{"formula": "ZnIn2GeN4", "sg": "I-42m", "xc": "AMSET without the carriers' screening of phonons (r2SCAN's bands fitted to HSE06's, with spin-orbit coupling)", "fraction of hole scattering due to polar phonons in the pure crystal at 600 K [%]": 93, "AMSET p-type PF_best/PF_worst at 600 K and the optimal doping for the best axis": 1.4, "p-type PF_max (AMSET, best axis, 600 K) [μW/(cm K²)]": 23.8, "AMSET electrical conductivity at 600 K for a hole concentration of 10¹⁹ cm⁻³ [S/cm]": 16, "AMSET-calculated mobility at 600 K for a hole concentration of 10¹⁹ cm⁻³ [cm²/(V s)]": 10}
{"formula": "L12 UIr3", "case": "(111) face, 4.6 Å film", "xc": "DFT-HSE06", "electron work function [eV]": 4.0}
{"formula": "orthorhombic Ti2NiPt", "sg": "Pmmn", "xc": "DFT-r2SCAN", "heat of formation [eV/atom]": -0.7}
{"formula": "orthorhombic Hf5TaFe6", "sg": "Cmmm", "xc": "DFT-r2SCAN", "V/N [Å³ per atom]": 15}